formula & space group & case & functional & remark & result \\
\hline
rhombohedral K2O3Sn2 & R-3m, no. 166 & - & DFT-r2SCAN & - & electron density of states mass 0.85 m_e; effective density of conduction states at 300 K 2e+19 per cm³; distance to the next conduction band 0.00 eV; hole mass 0.25 m_e; hole density of states mass 0.25 m_e; effective density of valence states at 300 K 3.1e+18 per cm³ \\
C3N6Sc2 & R-3c, no. 167 & P on the N site, chemical potential limit: equilibrium with host decomposition phases & r²SCAN with HSE06 band edges & further charges may be stable & formation energy with Fermi level in mid gap 3.86 eV \\
CoCu2GeSe4 & I-42m, no. 121 & - & vdW-DF-cx & - & magnetic moment 0.00 μB per atom \\
Ag2HfTe3 & P21/m, no. 11 & - & r²SCAN+rVV10 shifted to the HSE06 gap & - & calculated onset above band gap 0.10 eV; direct absorption at 589 nm 13 per μm; efficiency of an ideal solar cell 0.5 μm thick by direct absorption 19.8 % \\